We ran r2SCAN on O4OsPb (space group Cmcm) and found that its states at Fermi level with spin-orbit coupling is 0.41 per eV per atom. We ran r2SCAN on BaIn2Sn2 (space group I4/mmm) and found that its states at Fermi level with spin-orbit coupling is 0.32 per eV per atom. When YAu3Ga (space group Pnma) is calculated with r2SCAN, the states at Fermi level with spin-orbit coupling is 0.38 per eV per atom. We ran r2SCAN on FeMn3Pt12 (space group P4/mmm) and found that its states at Fermi level with spin-orbit coupling is 0.73 per eV per atom and its cohesive energy with spin-orbit coupling is 5.19 eV/atom. When PdPtV6 (space group Pm-3) is calculated with r2SCAN, the states at Fermi level with spin-orbit coupling is 0.99 per eV per atom. We ran r2SCAN on Ag6AuBa2Zn (space group C2/m) and found that its states at Fermi level with spin-orbit coupling is 0.46 per eV per atom. When Pt5Si (space group C2/m) is calculated with r2SCAN, the states at Fermi level with spin-orbit coupling is 0.68 per eV per atom and the cohesive energy with spin-orbit coupling is 5.32 eV/atom. We ran r2SCAN on InLa2Pt3Si4 (space group P-4m2) and found that its states at Fermi level with spin-orbit coupling is 0.30 per eV per atom. When Al16Fe3Pu4 (space group P4/mmm) is calculated with r2SCAN, the states at Fermi level with spin-orbit coupling is 0.63 per eV per atom. When Ru3Ta (space group P63/mmc) is calculated with r2SCAN, the states at Fermi level with spin-orbit coupling is 1.22 per eV per atom and the cohesive energy with spin-orbit coupling is 6.65 eV/atom. When AlPt5 (space group Cmmm) is calculated with r2SCAN, the states at Fermi level with spin-orbit coupling is 0.83 per eV per atom and the cohesive energy with spin-orbit coupling is 5.36 eV/atom. We ran r2SCAN on BiO6OsPb (space group P-31c) and found that its states at Fermi level with spin-orbit coupling is 0.34 per eV per atom.